First-principles data

Q: What does r²SCAN+U give for triclinic VFeLaSrO6 (space group P1, triclinic)?
A: The magnetization M is 0.0 μ_B/atom.

Task: estimate the HSE06 result for hexagonal AlZnTm (space group P63/mmc, hexagonal).
Answer: D(E) averaged from about 0.2 eV below to about 0.2 eV above EF 0.772 states/eV per atom, spin polarisation near the Fermi level -46.62 % and maximum spin magnetic moment on a single atom 1.272 μ_B

Q: What does r2SCAN give for trigonal Ga2Ni2Ge(11-20) surface (space group P-3m1, trigonal) (no spin)?
A: The surface formation energy is 1.0 J m⁻².

Task: estimate the r²SCAN + spin-orbit coupling result for hexagonal Bi2VSc6 (space group P-62m, hexagonal).
Answer: V orbital moment for magnetization along the c axis -0.022 μ_B and orbital moment μL of V for spins parallel to the a axis -0.025 μ_B

Task: estimate the r²SCAN with HSE06 band edges result for In vacancy in RbIn5S8 (space group C2/m) (site 4i at 0.15 0 0.42, in the growth that favours it most) (remark: further charges may be stable).
Answer: E_form (EF at midgap) 1.51 eV

Task: estimate the r2SCAN result for monoclinic VFe2Se4 (space group C2/m, monoclinic).
Answer: C44 35.2 GPa, C55 23.1 GPa, C66 17.7 GPa, C15 13.0 GPa, C25 9.4 GPa and C35 28.7 GPa

Q: What does HSE12 give for v_Mo^{0} (site 3 of 4) in trigonal ordered MoS1.75Te0.25 (space group P3m1, trigonal) (36-atom cell)?
A: The calculated largest eigenvalue gap in the neighborhood of the Fermi level is 0.982 eV and the calculated energy of the lowest unoccupied state relative to the highest occupied state is 0.982 eV.

Task: estimate the r2SCAN result for trigonal In2Zn2MgSr (space group P-3m1, trigonal).
Answer: C_abs/V of a small sphere in water (400–700 nm) 12 μm²/μm³ and C_abs/V of a small sphere in water (700–1350 nm) 4.6 μm²/μm³

Task: estimate the r2SCAN result for cubic Sc4GeAs3 (space group Pm-3m, cubic).
Answer: intensity reflection coefficient at 450 nm 40 %, intensity reflection coefficient at 550 nm 37 %, intensity reflection coefficient at 633 nm 37 % and intensity reflection coefficient at 650 nm 37 %

Q: What does r²SCAN+rVV10 give for tetragonal V3NbO10 (space group P-4m2, tetragonal)?
A: The 4d orbital population per Nb atom (occupied states) is 2.6, the occupied Nb 4d band centre relative to the VBM is -3.95 eV, the 3d orbital population per V atom (occupied states) is 2.9, the occupied V 3d band centre relative to the VBM is -3.85 eV, the 2p orbital population per O atom (occupied states) is 4.7 and the occupied O 2p band centre relative to the VBM is -2.78 eV.

Task: estimate the r²SCAN with HSE06 band edges result for v_O in monoclinic lanthanum oxyorthosilicate (space group C2/c, monoclinic) (site 8f at 0.02 0.09 0.89) (remark: further charges may be stable).
Answer: zero-phonon line for hole capture in charge state +1 3.84 eV, relaxation energy for hole capture in charge state +1 1.11 eV, mean phonon energy of the q → q + 1 hole-capture transition with q = +1 46 meV, classical barrier ΔEb for non-radiative hole capture in the +1 charge state 1.66 eV, emission maximum assuming radiative hole capture by a center of charge +1 2.72 eV and emission FWHM at 300 K for hole capture in charge state +1 0.63 eV

Q: What does r²SCAN + spin-orbit coupling give for hole carriers in monoclinic ZnSb2F8 (space group C2/m, monoclinic)?
A: The thermopower at 300 K for a doping level of 1e+18 cm⁻³ is 722 μV K⁻¹, the thermopower at 300 K for a doping level of 1e+19 cm⁻³ is 524 μV K⁻¹, the thermopower at 300 K for a doping level of 1e+20 cm⁻³ is 327 μV K⁻¹ and the thermopower at 300 K for a doping level of 1e+21 cm⁻³ is 138 μV K⁻¹.